First-principles data

formula	space group	system	theory	remark	result
V₃W(101̄1) surface	#166	-	PBEsol	-	work function 4.4 eV
GdO₃Sc	#74	-	r2SCAN	-	elastic constant (C44) 81.5 GPa; elastic constant (C55) 53.8 GPa; elastic constant (C66) 79.1 GPa
Au₅Cr	#38	-	r2SCAN	-	states at the Fermi level 0.29 per eV per atom
F₆ScY	#225	electrons	HSE06 + SOC	-	highest power factor over relaxation time (300 K) 36 ×10¹⁰ W/(m K² s); highest power factor over relaxation time (600 K) 60 ×10¹⁰ W/(m K² s); highest power factor over relaxation time (900 K) 65 ×10¹⁰ W/(m K² s)
cubic In₂O₃	-	iridium-on-indium substitution	the study of a defect in HSE06 (with r²SCAN's lattice and size correction)	-	defect's donor level by HSE06, below the conduction-band bottom 0.57 eV; defect's deepest level by HSE06, from the nearer band edge 0.90 eV
CoHfS₃Tl	#11	-	r²SCAN shifted to the HSE06 gap	-	refractive index at 589 nm (at 5° from a) 2.96; refractive index at 589 nm (nearly perpendicular to the ab plane) 3.11; refractive index at 589 nm (along b) 3.31
Ir₅Ti	#65	-	r2SCAN	-	states at the Fermi level 0.79 per eV per atom
LiZnP	F-43m	-	r²SCAN0	-	energy of formation -0.7 eV/atom
MgN₃O₆Rb	#146	-	r2SCAN	-	lowest optical phonon at the zone centre (negative if imaginary) 81.59 cm⁻¹; mean electronic relative permittivity 2.651; long-wavelength refractive index (mean over directions) 1.628; birefringence (extraordinary less ordinary index) -0.025
NaZnF3	Pnma	-	r2SCAN	-	mean electron mass 0.50 m_e
YMnTeO6	C2/c	at 300 K	r²SCAN+U	-	lattice thermal conductivity within one 100 nm grain (a) 5.9 W/(m K); lattice thermal conductivity within one 100 nm grain (b) 5.7 W/(m K); lattice thermal conductivity within one 100 nm grain (c) 4.6 W/(m K)
Hf₂N₂O	#1	fluorine-on-oxygen substitution, site 1a at 0.56 0.03 0.78, in the growth that favours it most	r²SCAN with HSE06 band edges	further charges may be stable	formation energy with Fermi level in mid gap 0.09 eV